| Compound | Symmetry | Case | Method | ΔM<sub>tot</sub> per vacancy [μB] |
|---|---|---|---|---|
| beta-NaFeO2-type MgSiN<sub>2</sub> | - | neutral N vacancy (VN) | r2SCAN | 1 |
| Ca15 Po1 S14 | P-3m1 | neutral S vacancy (VS) | r2SCAN | 0.00 |
| Cd3 I5 | C2/m | neutral Cd vacancy (VCd) | r2SCAN+rVV10 | 0.00 |
| As1 In1 Te1 Zn1 | R3m | neutral Te vacancy (VTe) | r2SCAN | 0.00 |